Simulation summary

Task: estimate the r2SCAN+rVV10 result for aluminum chloride oxide (AlOCl) (space group No. 59).
Answer: rigidity modulus 38.5 GPa, modulus of elasticity in tension 93.3 GPa, Poisson ratio 0.21, density 2.95 g/cm³, bulk modulus under hydrostatic loading 33.0 GPa and A^U 6.9
In the lab, it shows a density of 2.6 g/cm³ (powder, X-ray density, X-ray diffraction).

Q: What does DFT (r2SCAN) give for Ru2SnTa (space group No. 139)?
A: The rigidity modulus is 107 GPa and the modulus of elasticity in tension is 281 GPa.

Task: estimate the r2SCAN+rVV10 result for BaGa2Se2Te2 (space group No. 66).
Answer: rigidity modulus 17 GPa and modulus of elasticity in tension 42 GPa

Q: What does r2SCAN+U give for CrNiO5P (space group No. 15)?
A: The rigidity modulus is 98.2 GPa, the modulus of elasticity in tension is 249 GPa, the Poisson ratio is 0.27, the density is 4.31 g/cm³, the bulk modulus under hydrostatic loading is 175 GPa and the A^U is 0.20.

Q: What does DFT (r2SCAN) give for calcium hafnium oxide (CaHfO3) (space group No. 99)?
A: The rigidity modulus is 36.9 GPa, the modulus of elasticity in tension is 102 GPa, the Poisson ratio is 0.38, the density is 6.40 g/cm³, the bulk modulus under hydrostatic loading is 140 GPa and the A^U is 7.0.

Q: What does DFT (r2SCAN) give for CuZnTiO4 (space group Imma)?
A: The rigidity modulus is 61 GPa and the modulus of elasticity in tension is 164 GPa.

Q: What does DFT (r2SCAN) give for TiTaMo (space group C2/m)?
A: The rigidity modulus is 73.4 GPa, the modulus of elasticity in tension is 195 GPa, the Poisson ratio is 0.33, the density is 10.8 g/cm³, the bulk modulus under hydrostatic loading is 190 GPa and the A^U is 0.13.

Q: What does DFT (r2SCAN) give for O4Rh2Sr (space group No. 62)?
A: The rigidity modulus is 87 GPa and the modulus of elasticity in tension is 227 GPa.

Task: estimate the DFT (r2SCAN) result for BaIn2OSc2 (space group No. 123).
Answer: rigidity modulus 32 GPa and modulus of elasticity in tension 83 GPa

Q: What does DFT (r2SCAN) give for Au2LaSi2 (space group No. 139)?
A: The rigidity modulus is 55.1 GPa, the modulus of elasticity in tension is 143 GPa, the Poisson ratio is 0.30, the density is 9.98 g/cm³, the bulk modulus under hydrostatic loading is 116 GPa and the A^U is 0.47.

Q: What does r2SCAN+rVV10 give for Cl2NTa (space group No. 12)?
A: The rigidity modulus is 10 GPa and the modulus of elasticity in tension is 25 GPa.

Task: estimate the r2SCAN+rVV10 result for GaGe2Sb (space group No. 122).
Answer: rigidity modulus 40.1 GPa, modulus of elasticity in tension 98.4 GPa, Poisson ratio 0.23, density 5.44 g/cm³, bulk modulus under hydrostatic loading 60.1 GPa and A^U 0.39